Simulation summary

crystal	symmetry	system	theory	conduction band minimum below the vacuum level [eV]
K4Ru2OCl10	I4/mmm	(001) surface, ending in half a plane of K over Cl, from the bulk band edges	r2SCAN+rVV10	4.54
orthorhombic Pb$_3$SeTe$_2$	#59	(010) slab, 6.4 Å film	rSCAN	3.17
monoclinic BaSrSiS$_4$	#11	(10$\bar{1}$) slab, Sr-terminated, with S beneath, from the bulk band edges	r2SCAN+rVV10	1.38
HP2-SiS$_2$	-	(111) slab, S-terminated, with Si and 4 S beneath, from the bulk band edges	r²SCAN	3.77
monoclinic C$_4$H$_8$CuN$_4$O$_8$	#15	(11$\bar{1}$) slab, terminated by O (out of HO$_3$), with N, H, O, HO$_2$ (out of HO$_3$) and H beneath, from the bulk band edges	r2SCAN+rVV10	5.31
orthorhombic ordered CaSe$_{0.8}$S$_{0.2}$	#71	(105) slab, Ca$_5$Se$_4$S-terminated, with Ca$_5$Se$_4$S beneath, from the bulk band edges	r2SCAN+rVV10	2.48
MgScRhO4	Imma	(001) surface, ending in half a plane of Mg over Sc2O4, from the bulk band edges	HSE06	2.07
tetragonal Ba$_4$P$_2$O	#139	(101) slab, BaO-terminated, with Ba beneath, from the bulk band edges	HSE06	1.08